| Formula | Symmetry | Theory | Colour CIELAB (L*) | Colour CIELAB (a*) | Colour CIELAB (b*) | Colour CIELAB (C*) |
|---|---|---|---|---|---|---|
| barium zinc niobium oxide Ba2ZnNbO6 | Fm-3m | DFT-r2SCAN | 26 | -9 | -17 | 20 |
| La-Y-Pt compound La2YPt2 | P4/mbm | DFT-r2SCAN | 75 | 7 | 6 | 9 |
| niobium ruthenium germanide Nb4Ru7Ge6 | Im-3m | DFT-r2SCAN | 82 | 0.00 | 4 | 4 |
| YZrNbN3 | P21/m | DFT-r2SCAN | 64 | 1 | 1 | 1 |
| Ba-Mg-Au compound BaMg12Au6 | R-3m | DFT-r2SCAN | 89 | -1 | 1 | 2 |
| Ca-Pd-Ga compound Ca4PdGa3 | Pmm2 | DFT-r2SCAN | 81 | -1 | 7 | 7 |
| Y2NiPt | P21/m | DFT-r2SCAN | 78 | -2 | 5 | 5 |
| calcium indium bismuth arsenide Ca2InBiAs | P2_1/m | r2SCAN+rVV10 | 72 | 5 | 6 | 8 |
| BaCu2 | P6/mmm | DFT-r2SCAN | 75 | 4 | -1 | 4 |
| yttrium tantalum nitride Y4TaN5 | I4 | DFT-r2SCAN | 43 | 41 | 2 | 41 |
| Y-Ga-Sn compound YGaSn | I4_1md | DFT-r2SCAN | 77 | 5 | 6 | 8 |
| SrRhGe3 | I4mm | DFT-r2SCAN | 75 | 12 | 4 | 13 |